First-principles data

Formula  Symmetry  Functional  Result
CdZn3S4  P3m1  PET-OMat-S+D3(BJ) (machine-learned potential)  volume of the conventional unit cell 332.7 Å³; number of atoms in the cell 16
NbCoP  P-62m  PET-OMat-S (machine-learned potential)  volume of the unit cell (9 atoms) 117.1 Å³